Calculated properties

BaSrO2 (barium strontium oxide) [R-3m], interstitial nitrogen (N_i) | r²SCAN | N binding energy (one added atom): -3.19 eV | partial atomic volume of a single added N atom: 15.3 Å^3 | net spin moment change of the simulation cell after inserting one nitrogen atom: 1 μ_B